Computed values

compound & space group & method & result \\
\hline
NbRb$_{2}$Se$_{2}$S & C2/m, No. 12 & r2SCAN+rVV10 & nearest neighbours (Nb–S) 2.37 Å; nearest neighbours (Nb–Se) 2.40 Å; nearest neighbours (Rb–Se) 3.35 Å \\
Sr3MgO & Pm-3m & r2SCAN+rVV10 & nearest neighbours (Sr–O) 2.64 Å; nearest neighbours (Sr–Mg) 3.74 Å \\
ZrMnKSe$_{3}$ & Cmcm, No. 63 & r2SCAN+rVV10 & nearest neighbours (Mn–Se) 2.45 Å; nearest neighbours (Zr–Se) 2.75 Å; nearest neighbours (K–Se) 3.26 Å \\
Bi$_{2}$La$_{4}$SbSe & P2/m, No. 10 & r2SCAN+rVV10 & nearest neighbours (La–Se) 3.18 Å; nearest neighbours (La–Sb) 3.21 Å; nearest neighbours (La–Bi) 3.26 Å \\
MnLaC & P4/nmm, No. 129 & r2SCAN+rVV10 & nearest neighbours (Mn–C) 2.04 Å; nearest neighbours (La–C) 2.83 Å \\
MnTl$_{2}$SiSe$_{4}$ & I$\bar{4}$2m, No. 121 & r2SCAN+rVV10 & nearest neighbours (Si–Se) 2.30 Å; nearest neighbours (Mn–Se) 2.56 Å; nearest neighbours (Tl–Tl) 3.24 Å \\
Ni$_{2}$MgPr$_{2}$ & P4/mbm, No. 127 & r²SCAN & nearest neighbours (Ni–Ni) 2.46 Å; nearest neighbours (Pr–Ni) 2.95 Å; nearest neighbours (Mg–Ni) 3.03 Å \\
Zr$_{2}$ScAs$_{3}$ & C2/m, No. 12 & r²SCAN & nearest neighbours (Zr–As) 2.73 Å; nearest neighbours (Sc–As) 2.75 Å \\
Bi$_{2}$PtSr$_{2}$ & C2/m, No. 12 & r2SCAN+rVV10 & nearest neighbours (Pt–Bi) 2.77 Å; nearest neighbours (Sr–Pt) 3.31 Å \\
TiSe2 & P63mc & r2SCAN+rVV10 & nearest neighbours (Ti–Se) 2.55 Å \\
Ru$_{3}$Nb$_{2}$Mg & P4/mmm, No. 123 & r²SCAN & nearest neighbours (Nb–Ru) 2.62 Å; nearest neighbours (Mg–Ru) 2.80 Å \\
Ni5(SeO3)4Br2 & P-1 & r2SCAN+U & nearest neighbours (Se–O) 1.70 Å; nearest neighbours (Ni–O) 2.01 Å; nearest neighbours (Ni–Br) 2.67 Å \\
Cd$_{4}$HgTe$_{5}$ & R3m, No. 160 & r2SCAN+rVV10 & nearest neighbours (Cd–Te) 2.82 Å; nearest neighbours (Hg–Te) 2.83 Å \\
AlTmCO & P6$_{3}$mc, No. 186 & r²SCAN & nearest neighbours (Al–O) 1.80 Å; nearest neighbours (Al–C) 2.09 Å; nearest neighbours (Tm–O) 2.24 Å \\
AlAgY$_{4}$ & P4/mmm, No. 123 & r²SCAN & nearest neighbours (Y–Al) 3.14 Å; nearest neighbours (Y–Ag) 3.15 Å \\
In$_{2}$ZnMg & R3m, No. 160 & r²SCAN & nearest neighbours (Mg–Zn) 2.81 Å; nearest neighbours (Zn–In) 2.87 Å; nearest neighbours (Mg–In) 3.09 Å \\
barium zinc oxysulfide & Cmcm, No. 63 & r²SCAN & nearest neighbours (Zn–O) 1.98 Å; nearest neighbours (Zn–S) 2.32 Å; nearest neighbours (Ba–O) 2.86 Å \\
Pd$_{6}$HfY & P4/mmm, No. 123 & r²SCAN & nearest neighbours (Hf–Pd) 2.79 Å; nearest neighbours (Pd–Pd) 2.79 Å; nearest neighbours (Y–Pd) 2.85 Å \\
C11H11NO4 & P-1 & r2SCAN+rVV10 & nearest neighbours (H–O) 0.98 Å; nearest neighbours (H–N) 1.05 Å; nearest neighbours (C–H) 1.08 Å; nearest neighbours (C–O) 1.24 Å; nearest neighbours (C–N) 1.33 Å; nearest neighbours (C–C) 1.37 Å \\
Bi$_{2}$Mg$_{2}$Ra & P$\bar{3}$m1, No. 164 & r2SCAN+rVV10 & nearest neighbours (Mg–Bi) 2.95 Å; nearest neighbours (Ra–Bi) 3.64 Å \\
AcRh3Sn2 & P6/mmm & r²SCAN & nearest neighbours (Rh–Sn) 2.65 Å; nearest neighbours (Ac–Sn) 3.43 Å \\
PbPdLi$_{2}$ & F$\bar{4}$3m, No. 216 & r²SCAN & nearest neighbours (Li–Li) 2.80 Å; nearest neighbours (Li–Pd) 2.80 Å; nearest neighbours (Pd–Pb) 2.80 Å \\
double perovskite PtCoLa$_{2}$O$_{6}$ & - & r2SCAN+U & nearest neighbours (Pt–O) 2.03 Å; nearest neighbours (Co–O) 2.06 Å; nearest neighbours (La–O) 2.40 Å \\
KTe$_{6}$ & C2/c, No. 15 & r2SCAN+rVV10 & nearest neighbours (Te–Te) 2.81 Å; nearest neighbours (K–Te) 3.62 Å \\